Q: What does r²SCAN give for CuMgP4O12 (C2/c)?
A: The elastic shear modulus is 41.7 GPa, the Young's modulus is 104 GPa, the Poisson ratio is 0.24, the crystal density is 3.20 g/cc, the bulk modulus (K) is 66.3 GPa and the universal anisotropy is 0.70.